Computed values

La$_2$Pd$_4$Zn$_5$ (Fmmm); r²SCAN; average Bader volume per La atom: 22.6 Å^3; average Bader volume per Pd atom: 20.9 Å^3; average Bader volume per Zn atom: 15.9 Å^3
Ba2Au4Ge3Bi (P-4m2); r²SCAN; average Bader volume per Ba atom: 25.8 Å^3; average Bader volume per Au atom: 25.9 Å^3; average Bader volume per Ge atom: 20.3 Å^3; average Bader volume per Bi atom: 27.1 Å^3
Na2TiSiS5 (Cmc21); r²SCAN; average Bader volume per Na atom: 9.6 Å^3; average Bader volume per Ti atom: 9.3 Å^3; average Bader volume per Si atom: 6.0 Å^3; average Bader volume per S atom: 30.7 Å^3
YCr$_2$Mn$_{10}$ (Cmcm); r²SCAN; average Bader volume per Y atom: 15.9 Å^3; average Bader volume per Cr atom: 15.4 Å^3; average Bader volume per Mn atom: 16.3 Å^3
ZnNiVO$_4$ (C222$_1$); r²SCAN+U; average Bader volume per Zn atom: 10.5 Å^3; average Bader volume per Ni atom: 8.7 Å^3; average Bader volume per V atom: 6.7 Å^3; average Bader volume per O atom: 11.7 Å^3
Cr$_2$Ni$_5$Ir$_2$ (P-1); r²SCAN; average Bader volume per Cr atom: 9.7 Å^3; average Bader volume per Ni atom: 10.9 Å^3; average Bader volume per Ir atom: 16.6 Å^3
K$_2$UB$_2$O$_7$ (C2/c); r²SCAN; average Bader volume per K atom: 19.6 Å^3; average Bader volume per U atom: 14.7 Å^3; average Bader volume per B atom: 1.7 Å^3; average Bader volume per O atom: 17.1 Å^3
RhPt$_6$Au (P4/mmm); r²SCAN; average Bader volume per Rh atom: 13.3 Å^3; average Bader volume per Pt atom: 15.8 Å^3; average Bader volume per Au atom: 15.6 Å^3
LaAu$_3$Al$_7$ (R-3c); r²SCAN; average Bader volume per La atom: 21.0 Å^3; average Bader volume per Au atom: 35.2 Å^3; average Bader volume per Al atom: 11.0 Å^3
K$_3$Ce$_2$ScSe$_6$ (C2/m); r²SCAN+rVV10; average Bader volume per K atom: 21.5 Å^3; average Bader volume per Ce atom: 21.3 Å^3; average Bader volume per Sc atom: 11.3 Å^3; average Bader volume per Se atom: 38.9 Å^3
Ba$_3$Nb$_2$O$_7$ (I4/mmm); r²SCAN; average Bader volume per Ba atom: 22.8 Å^3; average Bader volume per Nb atom: 9.9 Å^3; average Bader volume per O atom: 13.3 Å^3
CeRuAsO (P4/nmm); r²SCAN; average Bader volume per Ce atom: 18.1 Å^3; average Bader volume per Ru atom: 17.6 Å^3; average Bader volume per As atom: 20.3 Å^3; average Bader volume per O atom: 12.7 Å^3
Ba$_4$LaPu$_3$O$_{12}$ (C2/m); r²SCAN+U; average Bader volume per Ba atom: 24.6 Å^3; average Bader volume per La atom: 17.7 Å^3; average Bader volume per Pu atom: 15.5 Å^3; average Bader volume per O atom: 15.3 Å^3
KScPuCl$_6$ (P-31c); r²SCAN+U; average Bader volume per K atom: 22.4 Å^3; average Bader volume per Sc atom: 10.1 Å^3; average Bader volume per Pu atom: 23.7 Å^3; average Bader volume per Cl atom: 35.5 Å^3
Hf$_2$AsS$_2$ (R-3m); r²SCAN+rVV10; average Bader volume per Hf atom: 13.0 Å^3; average Bader volume per As atom: 24.5 Å^3; average Bader volume per S atom: 27.9 Å^3
SrMg$_4$Al (Pmma); r²SCAN; average Bader volume per Sr atom: 23.6 Å^3; average Bader volume per Mg atom: 18.9 Å^3; average Bader volume per Al atom: 59.4 Å^3